1. VWMoRu in F-43m: PBEsol+DMFT long-time d-shell moment in the paramagnet (maximum over sites) 0.272 μB, largest instantaneous d-electron local moment 1.871 μB, quasiparticle mass renormalization 1.194
2. Cu2Sb-type manganese aluminum germanide, -1% uniaxial deformation along [100]: PBEsol+DMFT long-time d-shell moment in the paramagnet (maximum over sites) 1.800 μB, largest instantaneous d-electron local moment 2.489 μB
3. CrMn2Pd in Fm-3m: PBEsol+DMFT long-time d-shell moment in the paramagnet (maximum over sites) 3.512 μB, largest instantaneous d-electron local moment 3.674 μB
4. CoPtNi2 in I-4m2, neutral Co vacancy, calculated in a cell of 32 atoms: PBEsol+DMFT long-time d-shell moment in the paramagnet (maximum over sites) 1.522 μB, largest instantaneous d-electron local moment 1.858 μB
5. Ca2MnNi3As4 in C222: PBEsol+DMFT long-time d-shell moment in the paramagnet (maximum over sites) 3.391 μB, largest instantaneous d-electron local moment 3.563 μB
6. Hf2ZrVSe8 in P2/m, neutral Hf vacancy (site 1 of 2), calculated in a cell of 24 atoms: PBEsol+DMFT long-time d-shell moment in the paramagnet (maximum over sites) 0.563 μB, largest instantaneous d-electron local moment 1.844 μB
7. antiperovskite Ti3InN: PBEsol+DMFT long-time d-shell moment in the paramagnet (maximum over sites) 0.270 μB, largest instantaneous d-electron local moment 1.623 μB, quasiparticle mass renormalization 1.346
8. 2H-silver aluminum oxide, Ni-for-Ag substitution, substituted fraction x = 1/8: PBEsol+DMFT long-time d-shell moment in the paramagnet (maximum over sites) 0.976 μB, largest instantaneous d-electron local moment 1.073 μB
9. Cu3NbS2Te2 in Cmm2, Cl-for-Te substitution, substituted fraction x = 1/8: PBEsol+DMFT long-time d-shell moment in the paramagnet (maximum over sites) 0.834 μB, largest instantaneous d-electron local moment 1.774 μB
10. Ta2CrIr in P4/mmm, 4 GPa: PBEsol+DMFT long-time d-shell moment in the paramagnet (maximum over sites) 0.000 μB, largest instantaneous d-electron local moment 1.732 μB, quasiparticle mass renormalization 1.028
11. Mo5Al2 in R-3m: PBEsol+DMFT long-time d-shell moment in the paramagnet (maximum over sites) 0.133 μB, largest instantaneous d-electron local moment 1.765 μB, quasiparticle mass renormalization 1.112
12. titanium diselenide in R-3m, 8 GPa: PBEsol+DMFT long-time d-shell moment in the paramagnet (maximum over sites) 0.043 μB, largest instantaneous d-electron local moment 1.501 μB, quasiparticle mass renormalization 1.084
13. Nb2Co7 in C2/m, under biaxial strain of -0.8% in the (100) plane: PBEsol+DMFT long-time d-shell moment in the paramagnet (maximum over sites) 0.394 μB, largest instantaneous d-electron local moment 1.747 μB, quasiparticle mass renormalization 1.579
14. Co4PtNi4 in I4/mmm: PBEsol+DMFT long-time d-shell moment in the paramagnet (maximum over sites) 1.028 μB, largest instantaneous d-electron local moment 1.684 μB, quasiparticle mass renormalization 2.400
15. Nb2IrGa3 in R-3m: PBEsol+DMFT long-time d-shell moment in the paramagnet (maximum over sites) 0.131 μB, largest instantaneous d-electron local moment 1.744 μB, quasiparticle mass renormalization 1.091
16. CrFe2Ru in I-4m2: PBEsol+DMFT long-time d-shell moment in the paramagnet (maximum over sites) 0.786 μB, largest instantaneous d-electron local moment 2.068 μB, quasiparticle mass renormalization 1.849